Mg₄RhIrSi₂ (P6̄m2, #187) was studied in DFT (r2SCAN), where its interband ε2 (3 eV) equals 9.7 and its interband ε2 (5 eV) equals 8.0.
Within HSE06+BSE, polar orthorhombic HfO₂ (Pca2₁, #29) (+2% biaxial strain in the (100) plane) is found to have a binding energy of the lowest direct exciton of 0.675 eV, an energy of the lowest bright exciton of 5.513 eV and a refractive index at 589 nm with excitons of 2.251. When unstrained HfO2 (phase not stated) is measured, the refractive index is 1.95 (infrared).
Ca₂CrVO₇ (Cm, #8) was studied in r2SCAN+U and HSE06, where its elastic constant (C11) equals 147 GPa, its elastic constant (C12) equals 55.3 GPa, its elastic constant (C13) equals 68.2 GPa, its elastic constant (C22) equals 98.6 GPa, its elastic constant (C23) equals 67.3 GPa and its elastic constant (C33) equals 114 GPa.
RbKPtC₂ (P3m1, #156) was studied in DFT (r2SCAN), where its cohesive energy with spin-orbit coupling equals 4.54 eV/atom.
Within DFT (r2SCAN), CsHgF₅ (Imma, #74) is found to have a calculated band gap with spin-orbit coupling of 0.00 eV.
CaSiCl (R3̄m, #166) was studied in r2SCAN+rVV10, where its hole mass (in the ab plane) equals 1.4 m_e and its hole mass (along c) equals 0.65 m_e.
TaNi₄Ga (C2/m, #12) was studied in DFT (r2SCAN), where its states at the Fermi level equals 0.43 per eV per atom.
BaNiC₂ (Amm2, #38) (at 600 K) was studied in DFT (r2SCAN), where its lattice thermal conductivity within one 100 nm grain (a) equals 2.8 W/(m K), its lattice thermal conductivity within one 100 nm grain (b) equals 4.3 W/(m K) and its lattice thermal conductivity within one 100 nm grain (c) equals 4.4 W/(m K).
Within DFT (r2SCAN), Cu₂AuGa (I4̄m2, #119) is found to have a volume of 13.8 Å³ per atom.
Within r2SCAN with HSE06 band edges, a substitutional sulfur impurity at the oxygen site in CaNb₂O₄ (Pbcm, #57) (site 4d at 0.49 0.64 0.25) (remark: further charges may be stable) is found to have a unpaired electrons (charge 0) of 0.00 and a unpaired electrons (charge -1) of 1.
C₅H₆IN₃O₂ (P2₁2₁2₁, #19) was studied in HSE06+D3(BJ) (remark: doubtful), where its hole mass (harmonic mean over directions) equals 7.538 m_e.
Mg8AuZn2 (C2/m) was studied in DFT (r2SCAN), where its mean Bader charge (Mg) equals 1.38 e, its mean Bader charge (Au) equals -4.05 e and its mean Bader charge (Zn) equals -3.50 e.
Within DFT (PBEsol), BaMgTe₂ (Cmcm, #63) is found to have a volume of 35.5 Å³ per atom.
Within DFT (PBEsol), a neutral vacancy on the lead sublattice (site 1 of 3) in Pb₄SeTe₃ (Pmmm, #47) (32-atom cell) is found to have a calculated widest gap near the Fermi level of 0.389 eV and a calculated gap between filled and empty levels of 0.000 eV.
Within DFT (PBEsol), RbNCO (R3m, #160) is found to have a static permittivity of 4.2.
CuGaW₂O₈ (C2/c, #15) was studied in AK13, where its calculated widest gap near the Fermi level equals 0.796 eV and its calculated gap between filled and empty levels equals 0.796 eV.